DFT results

According to r2SCAN, Sc4NiCu2Ga in R-3m has an elastic constant (C11) of 159 GPa, an elastic constant (C12) of 77.2 GPa, an elastic constant (C13) of 57.8 GPa, an elastic constant (C33) of 178 GPa, an elastic constant (C44) of 44.7 GPa and an elastic constant (C14) of -12.5 GPa.

According to HSE06, a (11-20)-oriented In4AlN2As3 surface in R3m (film thickness 5.9 Å) has a computed band gap of 1.03 eV.